Simulation summary

Calculations on tantalum dioxyfluoride (TaO2F) in P4/mmm with r2SCAN, of the electrons alone, at long wavelengths yield a RI of 2.044 and a Δn of 0.594.